Simulation summary

Ga2TeS2 (space group Cc)
functional: r2SCAN+rVV10
vibrational free energy (50 K): 35 meV/atom
vibrational free energy (100 K): 30 meV/atom
vibrational free energy (200 K): 11 meV/atom
vibrational free energy (298 K): -19 meV/atom
vibrational free energy (600 K): -152 meV/atom
vibrational free energy (1000 K): -387 meV/atom

grandidierite MgAl3SiO6(BO3)
functional: r²SCAN
vibrational free energy (50 K): 101 meV/atom
vibrational free energy (100 K): 100 meV/atom
vibrational free energy (200 K): 96 meV/atom
vibrational free energy (298 K): 87 meV/atom
vibrational free energy (600 K): 30 meV/atom
vibrational free energy (1000 K): -97 meV/atom

Zr2MoO6 (space group P-1)
functional: r2SCAN+U
vibrational free energy (50 K): 70 meV/atom
vibrational free energy (100 K): 69 meV/atom
vibrational free energy (200 K): 63 meV/atom
vibrational free energy (298 K): 49 meV/atom
vibrational free energy (600 K): -28 meV/atom
vibrational free energy (1000 K): -186 meV/atom

CeHf3O8 (space group P-1)
functional: r²SCAN
vibrational free energy (50 K): 64 meV/atom
vibrational free energy (100 K): 62 meV/atom
vibrational free energy (200 K): 52 meV/atom
vibrational free energy (298 K): 35 meV/atom
vibrational free energy (600 K): -55 meV/atom
vibrational free energy (1000 K): -230 meV/atom

Ca3MoN3 (space group Cmcm)
functional: r²SCAN
vibrational free energy (50 K): 55 meV/atom
vibrational free energy (100 K): 54 meV/atom
vibrational free energy (200 K): 43 meV/atom
vibrational free energy (298 K): 25 meV/atom
vibrational free energy (600 K): -71 meV/atom
vibrational free energy (1000 K): -255 meV/atom

Sr2Al2GeO7 (space group P21)
functional: r²SCAN
vibrational free energy (50 K): 74 meV/atom
vibrational free energy (100 K): 72 meV/atom
vibrational free energy (200 K): 63 meV/atom
vibrational free energy (298 K): 47 meV/atom
vibrational free energy (600 K): -37 meV/atom
vibrational free energy (1000 K): -203 meV/atom

CaB2S4 (space group Pbcn)
functional: r²SCAN
vibrational free energy (50 K): 65 meV/atom
vibrational free energy (100 K): 62 meV/atom
vibrational free energy (200 K): 48 meV/atom
vibrational free energy (298 K): 27 meV/atom
vibrational free energy (600 K): -75 meV/atom
vibrational free energy (1000 K): -266 meV/atom

SrCo2(AsO4)2 (space group R-3)
functional: r2SCAN+U
vibrational free energy (50 K): 68 meV/atom
vibrational free energy (100 K): 66 meV/atom
vibrational free energy (200 K): 55 meV/atom
vibrational free energy (298 K): 37 meV/atom
vibrational free energy (600 K): -54 meV/atom
vibrational free energy (1000 K): -230 meV/atom

Pt2SeS (space group P-4m2)
functional: r²SCAN
vibrational free energy (50 K): 38 meV/atom
vibrational free energy (100 K): 34 meV/atom
vibrational free energy (200 K): 16 meV/atom
vibrational free energy (298 K): -11 meV/atom
vibrational free energy (600 K): -138 meV/atom
vibrational free energy (1000 K): -364 meV/atom

LiErW2O8 (space group P2/c)
functional: r²SCAN
vibrational free energy (50 K): 71 meV/atom
vibrational free energy (100 K): 69 meV/atom
vibrational free energy (200 K): 59 meV/atom
vibrational free energy (298 K): 42 meV/atom
vibrational free energy (600 K): -46 meV/atom
vibrational free energy (1000 K): -217 meV/atom

Cs2CuMnCl6 (space group P4/nmm)
functional: r2SCAN+U+rVV10
vibrational free energy (50 K): 24 meV/atom
vibrational free energy (100 K): 18 meV/atom
vibrational free energy (200 K): -7 meV/atom
vibrational free energy (298 K): -43 meV/atom
vibrational free energy (600 K): -198 meV/atom
vibrational free energy (1000 K): -463 meV/atom

Ni2GeSi (space group P2_1/m)
functional: r²SCAN
vibrational free energy (50 K): 41 meV/atom
vibrational free energy (100 K): 39 meV/atom
vibrational free energy (200 K): 26 meV/atom
vibrational free energy (298 K): 3 meV/atom
vibrational free energy (600 K): -108 meV/atom
vibrational free energy (1000 K): -315 meV/atom

LaZnPO (space group P4/nmm)
functional: r²SCAN
vibrational free energy (50 K): 41 meV/atom
vibrational free energy (100 K): 38 meV/atom
vibrational free energy (200 K): 22 meV/atom
vibrational free energy (298 K): -3 meV/atom
vibrational free energy (600 K): -122 meV/atom
vibrational free energy (1000 K): -338 meV/atom

Sb4Se3 (space group R-3m)
functional: r2SCAN+rVV10
vibrational free energy (50 K): 18 meV/atom
vibrational free energy (100 K): 10 meV/atom
vibrational free energy (200 K): -19 meV/atom
vibrational free energy (298 K): -61 meV/atom
vibrational free energy (600 K): -233 meV/atom
vibrational free energy (1000 K): -520 meV/atom

MnPO3F·2H2O (space group P-1)
functional: r2SCAN+U+rVV10
vibrational free energy (50 K): 157 meV/atom
vibrational free energy (100 K): 156 meV/atom
vibrational free energy (200 K): 149 meV/atom
vibrational free energy (298 K): 136 meV/atom
vibrational free energy (600 K): 68 meV/atom
vibrational free energy (1000 K): -68 meV/atom

Y2Ge2O7 (space group P4_32_12)
functional: r²SCAN
vibrational free energy (50 K): 70 meV/atom
vibrational free energy (100 K): 69 meV/atom
vibrational free energy (200 K): 60 meV/atom
vibrational free energy (298 K): 44 meV/atom
vibrational free energy (600 K): -41 meV/atom
vibrational free energy (1000 K): -208 meV/atom

BaPb2(CO3)2F2 (space group R-3m)
functional: r2SCAN+rVV10
vibrational free energy (50 K): 79 meV/atom
vibrational free energy (100 K): 76 meV/atom
vibrational free energy (200 K): 61 meV/atom
vibrational free energy (298 K): 38 meV/atom
vibrational free energy (600 K): -66 meV/atom
vibrational free energy (1000 K): -256 meV/atom

Cu2GeTe3 (space group Imm2)
functional: r2SCAN+rVV10
vibrational free energy (50 K): 23 meV/atom
vibrational free energy (100 K): 17 meV/atom
vibrational free energy (200 K): -8 meV/atom
vibrational free energy (298 K): -45 meV/atom
vibrational free energy (600 K): -201 meV/atom
vibrational free energy (1000 K): -468 meV/atom

α-Dy2S3
functional: r²SCAN
vibrational free energy (50 K): 35 meV/atom
vibrational free energy (100 K): 31 meV/atom
vibrational free energy (200 K): 14 meV/atom
vibrational free energy (298 K): -14 meV/atom
vibrational free energy (600 K): -141 meV/atom
vibrational free energy (1000 K): -369 meV/atom

Eu3(BO3)2 (space group C2/c)
functional: r²SCAN
vibrational free energy (50 K): 80 meV/atom
vibrational free energy (100 K): 78 meV/atom
vibrational free energy (200 K): 66 meV/atom
vibrational free energy (298 K): 47 meV/atom
vibrational free energy (600 K): -46 meV/atom
vibrational free energy (1000 K): -220 meV/atom

Er2MgSe4 (space group Fd-3m)
functional: r2SCAN+rVV10
vibrational free energy (50 K): 26 meV/atom
vibrational free energy (100 K): 21 meV/atom
vibrational free energy (200 K): -2 meV/atom
vibrational free energy (298 K): -37 meV/atom
vibrational free energy (600 K): -185 meV/atom
vibrational free energy (1000 K): -441 meV/atom

Li2HfF6 (space group P-31m)
functional: r²SCAN
vibrational free energy (50 K): 55 meV/atom
vibrational free energy (100 K): 53 meV/atom
vibrational free energy (200 K): 43 meV/atom
vibrational free energy (298 K): 24 meV/atom
vibrational free energy (600 K): -71 meV/atom
vibrational free energy (1000 K): -255 meV/atom

LaBiO3 (space group R-3)
functional: r²SCAN
vibrational free energy (50 K): 45 meV/atom
vibrational free energy (100 K): 41 meV/atom
vibrational free energy (200 K): 25 meV/atom
vibrational free energy (298 K): -1 meV/atom
vibrational free energy (600 K): -119 meV/atom
vibrational free energy (1000 K): -334 meV/atom

Pb(OH)I (space group Pnma)
functional: r²SCAN
vibrational free energy (50 K): 94 meV/atom
vibrational free energy (100 K): 87 meV/atom
vibrational free energy (200 K): 64 meV/atom
vibrational free energy (298 K): 32 meV/atom
vibrational free energy (600 K): -103 meV/atom
vibrational free energy (1000 K): -335 meV/atom

Mn3SiO4F2 (space group Pnma)
functional: r2SCAN+U
vibrational free energy (50 K): 66 meV/atom
vibrational free energy (100 K): 64 meV/atom
vibrational free energy (200 K): 55 meV/atom
vibrational free energy (298 K): 37 meV/atom
vibrational free energy (600 K): -53 meV/atom
vibrational free energy (1000 K): -228 meV/atom

Sr2LaSbO6 (space group R-3)
functional: r²SCAN
vibrational free energy (50 K): 54 meV/atom
vibrational free energy (100 K): 51 meV/atom
vibrational free energy (200 K): 38 meV/atom
vibrational free energy (298 K): 16 meV/atom
vibrational free energy (600 K): -89 meV/atom
vibrational free energy (1000 K): -286 meV/atom

La4SbTe2Se (space group P2/m)
functional: r2SCAN+rVV10
vibrational free energy (50 K): 19 meV/atom
vibrational free energy (100 K): 12 meV/atom
vibrational free energy (200 K): -16 meV/atom
vibrational free energy (298 K): -55 meV/atom
vibrational free energy (600 K): -221 meV/atom
vibrational free energy (1000 K): -501 meV/atom

K3MoO3(PO4) (space group C2/m)
functional: r²SCAN
vibrational free energy (50 K): 70 meV/atom
vibrational free energy (100 K): 67 meV/atom
vibrational free energy (200 K): 54 meV/atom
vibrational free energy (298 K): 33 meV/atom
vibrational free energy (600 K): -65 meV/atom
vibrational free energy (1000 K): -250 meV/atom

LaMn3Cr4O12 (space group Im-3)
functional: r2SCAN+U
vibrational free energy (50 K): 72 meV/atom
vibrational free energy (100 K): 72 meV/atom
vibrational free energy (200 K): 65 meV/atom
vibrational free energy (298 K): 52 meV/atom
vibrational free energy (600 K): -24 meV/atom
vibrational free energy (1000 K): -179 meV/atom

K6MgO4 (space group P6_3mc)
functional: r²SCAN
vibrational free energy (50 K): 39 meV/atom
vibrational free energy (100 K): 36 meV/atom
vibrational free energy (200 K): 20 meV/atom
vibrational free energy (298 K): -6 meV/atom
vibrational free energy (600 K): -127 meV/atom
vibrational free energy (1000 K): -347 meV/atom

CrTeSe4 (space group C2/m)
functional: r2SCAN+rVV10
vibrational free energy (50 K): 27 meV/atom
vibrational free energy (100 K): 22 meV/atom
vibrational free energy (200 K): 1 meV/atom
vibrational free energy (298 K): -31 meV/atom
vibrational free energy (600 K): -175 meV/atom
vibrational free energy (1000 K): -424 meV/atom

HfCoP (space group Pnma)
functional: r²SCAN
vibrational free energy (50 K): 43 meV/atom
vibrational free energy (100 K): 41 meV/atom
vibrational free energy (200 K): 28 meV/atom
vibrational free energy (298 K): 6 meV/atom
vibrational free energy (600 K): -104 meV/atom
vibrational free energy (1000 K): -308 meV/atom